First-principles data

Calculations on Li3Cr2(PO4)2F2 in P-1 with r2SCAN+U yield a mean atoms-in-molecules (AIM) charge on Li of 0.91 e, a mean atoms-in-molecules (AIM) charge on Cr of 1.78 e, a mean atoms-in-molecules (AIM) charge on P of 3.89 e, a mean atoms-in-molecules (AIM) charge on O of -1.55 e and a mean atoms-in-molecules (AIM) charge on F of -0.82 e.
Calculations on Y4AsP2 in Cmcm with r²SCAN yield a mean atoms-in-molecules (AIM) charge on Y of 1.59 e, a mean atoms-in-molecules (AIM) charge on As of -2.03 e and a mean atoms-in-molecules (AIM) charge on P of -2.16 e.
With r²SCAN, we obtain for PdAl6 in Cmcm a mean atoms-in-molecules (AIM) charge on Pd of -3.54 e and a mean atoms-in-molecules (AIM) charge on Al of 0.59 e.
With r²SCAN, we obtain for Pt2Sn in I4/mmm a mean atoms-in-molecules (AIM) charge on Pt of -0.58 e and a mean atoms-in-molecules (AIM) charge on Sn of 1.15 e.